Task: estimate the HSE06 result for electrons in trigonal Ho2O2(CN2) [P-3m1].
Answer: highest power factor over relaxation time (with a coefficient of at least 100 microvolt per K, 900 K) 21 ×10¹⁰ W/(m K² s)

Task: estimate the r2SCAN result for orthorhombic PtCuZn2 [Pmmn].
Answer: states at the Fermi level 0.31 per eV per atom

Task: estimate the r2SCAN result for monoclinic ScBiO3 [C2/m].
Answer: hole mass (harmonic mean over directions) 1.915 m_e

Q: What does HSE06 + SOC give for holes in monoclinic Ag3SnP7 [P21/m]?
A: The highest power factor over relaxation time (300 K) is 8.6 ×10¹⁰ W/(m K² s), the highest power factor over relaxation time (600 K) is 25 ×10¹⁰ W/(m K² s) and the highest power factor over relaxation time (900 K) is 40 ×10¹⁰ W/(m K² s).

Q: What does r2SCAN+rVV10 give for amorphous 24Bi2O3-13Al2O3-63TeO2 (mol%) (remark: a learned potential made the glass)?
A: The density is 6.28 g/cm³.

Task: estimate the r2SCAN result for Sr2Zn [Pnma].
Answer: nearest neighbours (Sr–Zn) 3.31 Å

Task: estimate the r2SCAN with HSE06 band edges result for S_O in boric oxide-II (site 4a at 0 0.25 0.93).
Answer: zero phonon line (electron capture at charge +1) 8.26 eV, relaxation energy (electron capture at charge +1) 1.11 eV, mean phonon energy (electron capture at charge +1) 111 meV, lower bound on the Huang Rhys factor (electron capture at charge +1) 10.0 and emission peak if radiative (electron capture at charge +1) 7.15 eV

Q: What does r2SCAN give for tetragonal RaLaMgRuO6 [I-4]?
A: The electron density of states mass is 2.4 m_e, the effective density of conduction states at 300 K is 9.3e+19 per cm³, the distance to the next conduction band of its spin is 0.22 eV, the hole mass is 4.5 m_e, the hole density of states mass is 4.3 m_e and the effective density of valence states at 300 K is 2.2e+20 per cm³.